{"formula": "MgP2O6", "sg": "C2/c", "xc": "r2SCAN+rVV10", "theoretical band gap Eg [eV]": 6.52}
{"formula": "NpO5S", "sg": "C2/c, monoclinic", "xc": "r2SCAN meta-GGA", "μ_Np [μB]": 2.49}
{"formula": "MoWFe2Ba4O12", "sg": "C2, monoclinic", "xc": "r2SCAN+U", "Mo 4d PDOS per atom integrated over occupied states": 3.3, "centre of gravity of the occupied Mo 4d states with respect to the top of the valence band [eV]": -5.41, "O 2p PDOS per atom integrated over occupied states": 5.1, "centre of gravity of the occupied O 2p states with respect to the top of the valence band [eV]": -3.51}
{"formula": "GeS", "sg": "P2_1/m, monoclinic", "xc": "r2SCAN + spin-orbit coupling", "remark": "The undoped crystal's own electrons and holes change the coefficient by 10 μV/K or more up to 10¹⁹ per cm³ at 600 K and up to 10¹⁹ at 900 K, and the second set's often at heavier doping and lower temperature too. Those values hang on the gap, and on giving electrons and holes the same relaxation time. r2SCAN usually makes a gap too narrow. HSE06 gives these bands a gap of 0.47 eV", "undoped Seebeck coefficient along the third-best conducting direction at 300 K [μV/K]": 181, "undoped Seebeck coefficient along the third-best conducting direction at 600 K [μV/K]": 114, "undoped Seebeck coefficient along the third-best conducting direction at 900 K [μV/K]": 81}
{"formula": "BiPdLa", "sg": "F-43m, cubic", "case": "at 300 K", "xc": "r2SCAN+rVV10", "cubic anharmonicity of the forces at classical thermal amplitudes as a percentage of the harmonic term": 17, "percentage of the inverse lifetime of heat-carrying phonons due to four-phonon collisions": 15, "wave-like tunneling share of κL in percent": 2}
{"formula": "RhAs2", "sg": "P2_1/c, monoclinic", "case": "As-site Te, site 4e at 0.34 0.63 0.13", "xc": "r2SCAN with HSE06 band edges", "remark": "further charges may be stable", "trap level Et − Ev (0/+1) [eV]": 0.71, "trap depth Ec − Et (0/+1) [eV]": 0.01}
{"formula": "ScBiO4", "sg": "P2/c, monoclinic", "case": "bands: hse06, direction: fastest, kelvin: 300, field: 300, length: 50", "xc": "ensemble Monte Carlo (on r2SCAN's valleys corrected by HSE06)", "maximum of the electron velocity–field curve [10⁷ cm/s]": 1.54, "E-field to attain 90% of max. electron velocity [kV/cm]": 260, "(v_peak − vd(2E_peak))/v_peak for electrons [%]": 13, "v_drift (electrons, F = 300 kV/cm) [10⁷ cm/s]": 1.45, "mean electron energy ⟨E⟩ (F = 300 kV/cm) [eV]": 0.106, "average electron velocity over the first 50 nm at 300 kV/cm [10⁷ cm/s]": 1.42}
{"formula": "TaOBr2", "sg": "C2/m, monoclinic", "xc": "r2SCAN + spin-orbit coupling", "electronic band gap at the r2SCAN+SOC level [eV]": 1.11}
{"formula": "Ni6FeMo", "sg": "P4/mmm, tetragonal", "xc": "r2SCAN meta-GGA", "ε′(633 nm)": -10, "ε″(633 nm)": 43}
{"formula": "Al2ZnSe2S2", "sg": "C2, monoclinic", "case": "at 300 K", "xc": "r2SCAN meta-GGA", "cubic anharmonicity of the forces at classical thermal amplitudes as a percentage of the harmonic term": 17, "percentage of the inverse lifetime of heat-carrying phonons due to four-phonon collisions": 6, "wave-like tunneling share of κL in percent": 0.00}
{"formula": "AgP2", "sg": "P21/c", "case": "(001) surface, ending in P over Ag", "xc": "r2SCAN meta-GGA", "surface LUMO depth below the bulk conduction band minimum [eV]": 0.62, "scalar surface stress ½ Tr f (positive if tensile) [N/m]": 0.8}
{"formula": "RhSBr", "sg": "C2/m, monoclinic", "xc": "HSE06 hybrid DFT", "theoretical minimum direct energy gap [eV]": 1.87, "theoretical band gap with SOC [eV]": 1.81}